Calculated properties

Task: estimate the DFT-HSE06 result for Nb6AlSn [Pm-3].
Answer: volume of the unit cell 141.9 Å³ and number of formula units Z 1

Q: What does DFT-r2SCAN give for TmNiC2 [#38]?
A: The volume of the unit cell is 92.56 Å³, the number of formula units Z is 2 and the volume per atom is 11.57 Å³.